First-principles data

Compound; Space group; System; Method; Remark; Orientation-averaged phonon thermal conductivity at room temperature from r²SCAN+U Boltzmann transport calculations [W/m-K]; Lowest directional κ_L at room temperature (r2SCAN+U, phonon BTE) [W/m-K]; κ_L,max/κ_L,min at room temperature from the r²SCAN+U phonon BTE; Average lattice thermal conductivity at room temperature for a grain size of 20 nm (r2SCAN+U) [W/m-K]
ZnNi3O4; Pm-3m; temperature: 300, grain: 20; Boltzmann equation in r2SCAN+U; without scattering by spins; 28.42; 28.42; 1.00; 6.8